Compound; Space group; Method; Unit-cell volume [Å³]; Number of formula units Z
Sc2Co3Ir; P63/mmc; r²SCAN; 172.4; 2